First-principles data

rev-vdW-DF2 run on Nb2Se (P4/nmm, No. 129) finished: net moment per formula unit = 0.00 μB